First-principles data

When xenotime-type ScAsO4 is calculated with r2SCAN, the unit cell volume is 276.7 Å³, the number of formula units Z is 4 and the volume per atom is 11.53 Å³.